Q: What does r2SCAN+rVV10 give for LaZnCl5 (C2/c)?
A: The ΔE_hull is 126 meV/atom, the cohesive energy of the solid is 3.91 eV per atom and the mass per unit volume is 2.91 g/cm³.

Task: estimate the r2SCAN result for LiAgGaF5 (C2/c).
Answer: ΔE_hull 7 meV/atom, cohesive energy of the solid 4.02 eV per atom and mass per unit volume 4.61 g/cm³

Task: estimate the r2SCAN result for CaMgGe (P4/nmm).
Answer: ΔE_hull 23 meV/atom, cohesive energy of the solid 3.20 eV per atom and mass per unit volume 3.22 g/cm³

Task: estimate the r2SCAN result for Rb2NpO3 (Cmc21).
Answer: ΔE_hull 10 meV/atom, cohesive energy of the solid 4.89 eV per atom, mass per unit volume 5.83 g/cm³ and SOC-corrected formation energy -2.507 eV per atom